Simulation summary

## MoCoSi in F-43m
DFT-PBEsol results
total magnetic moment per formula unit: 0.00 μB

## Sc8RhAg2 in C2/m
DFT-r2SCAN results
total magnetic moment per formula unit: 0.84 μB

## Ba6SrCuSn8O24 in Cm
r2SCANh results
remark: the magnetic order is undecided
total magnetic moment per formula unit: 1.00 μB

## Na2LiTi3C3 in Cmcm
DFT-r2SCAN results
total magnetic moment per formula unit: 0.00 μB